First-principles data

crystal  symmetry  functional  unit cell volume (hexagonal axes) [Å³]  number of atoms in the cell
rhombohedral Ta7Pd6  R-3m  MACE-MPA-0 (machine-learned potential)  650.5  39